{"formula": "SnIF", "sg": "Ama2, orthorhombic", "xc": "G0W0 from r2SCAN (with r2SCAN's spin-orbit coupling added)", "calculated least direct gap by G0W0 with spin-orbit coupling [eV]": 3.65, "calculated excess of the least direct gap over the band gap by G0W0 with spin-orbit coupling [eV]": 0.10}
{"formula": "KPbF3", "sg": "R3c", "xc": "G0W0 from r2SCAN (with r2SCAN's spin-orbit coupling added)", "calculated least direct gap by G0W0 with spin-orbit coupling [eV]": 6.92, "calculated excess of the least direct gap over the band gap by G0W0 with spin-orbit coupling [eV]": 0.24}
{"formula": "NaLi2PH2", "sg": "P21/m", "xc": "G0W0 from r2SCAN (without spin-orbit coupling, for such light atoms)", "calculated least direct gap by G0W0 with spin-orbit coupling [eV]": 3.86, "calculated excess of the least direct gap over the band gap by G0W0 with spin-orbit coupling [eV]": 0.25}
{"formula": "Fr2SnBi2", "sg": "Ibam", "xc": "G0W0 from r2SCAN (with r2SCAN's spin-orbit coupling added)", "calculated least direct gap by G0W0 with spin-orbit coupling [eV]": 0.58, "calculated excess of the least direct gap over the band gap by G0W0 with spin-orbit coupling [eV]": 0.03}
{"formula": "defect chalcopyrite mercury gallium selenide", "xc": "G0W0 from r2SCAN (with r2SCAN's spin-orbit coupling added)", "calculated least direct gap by G0W0 with spin-orbit coupling [eV]": 1.97, "calculated excess of the least direct gap over the band gap by G0W0 with spin-orbit coupling [eV]": 0.00}